Calculated properties

Formula & Space group & Theory & Most imaginary phonon (negative, or 0 if there is none) by r2SCAN+U [cm⁻¹] & Top of the phonon spectrum by r2SCAN+U [cm⁻¹] & Mean phonon frequency by r2SCAN+U [cm⁻¹] & Ratio of the lowest phonon gap's upper edge to its lower (1 if there is no gap) by r2SCAN+U & Zero-point energy by r2SCAN+U [meV per atom] & Vibrational entropy at 298 K by r2SCAN+U [J/(mol K)] \\
\hline
MgMnO2 & R-3m & harmonic phonons (r²SCAN+U, with PBEsol+U's Born charges) & 0 & 640 & 329 & 1 & 61.2 & 72.8 \\
Ag2CuFeO4 & P2/m & r²SCAN+U, harmonic & 0 & 643 & 308 & 1 & 57.4 & 181.6 \\